Computed values

r²SCAN+rVV10 run on C4H4N6S2 [C2/c] finished: unit cell volume = 719.6 Å³, number of formula units Z = 4
GGA-PBEsol run on RhB2 [Pmmn] finished: unit cell volume = 54.41 Å³, number of formula units Z = 2